{"formula": "Bi–F-terminated diamond (111) interface", "xc": "r2SCAN with HSE06 band edges", "remark": "this method failed its lab check", "Schottky barrier height for electrons [eV]": 0.65, "Schottky barrier height for holes [eV]": 4.65}
{"formula": "Ti–H-terminated diamond (001) interface", "xc": "r2SCAN with HSE06 band edges", "remark": "this method failed its lab check", "Schottky barrier height for electrons [eV]": 4.84, "Schottky barrier height for holes [eV]": 0.45}
{"formula": "Co2MnSi (211)/La2SiO5 (10-1)", "xc": "r2SCAN+rVV10 with HSE06 band edges", "remark": "this method failed a lab check: a barrier's change between two metals on one substrate", "Schottky barrier height for electrons [eV]": 2.23, "Schottky barrier height for holes [eV]": 4.01}
{"formula": "Ag (111) deposited on BeAl2O4 (100)", "xc": "r2SCAN+rVV10 with HSE06 band edges", "Schottky barrier height for electrons [eV]": 5.40}
{"formula": "FePt (101)/WS2 (0001)", "xc": "r2SCAN+rVV10 with HSE06 band edges", "remark": "this method failed a lab check: a barrier's change between two metals on one substrate", "Schottky barrier height for electrons [eV]": 0.584, "Schottky barrier height for holes [eV]": 0.920}
{"formula": "P4/mmm MnPt(001) on Fm-3m BaS(100)", "xc": "r2SCAN+rVV10 with HSE06 band edges", "remark": "this method failed a lab check: a barrier's change between two metals on one substrate", "Schottky barrier height for electrons [eV]": 1.00, "Schottky barrier height for holes [eV]": 2.07}
{"formula": "O as an interstitial at the interface of PtSi(110) on Si0.5Ge0.5(111)", "case": "1.25×10¹⁴ per cm²", "xc": "HSE06", "remark": "another sort of site lies lower; the Fermi level reaches a band edge; an idealized interface; the same calculation in r2SCAN failed its lab check", "electron Schottky barrier height [eV]": 0.87, "φ_B,p [eV]": 0.05}
{"formula": "Eu–3C-SiC (110) interface", "xc": "r2SCAN with HSE06 band edges", "remark": "this method failed its lab check", "Schottky barrier height for electrons [eV]": 0.65, "Schottky barrier height for holes [eV]": 1.57}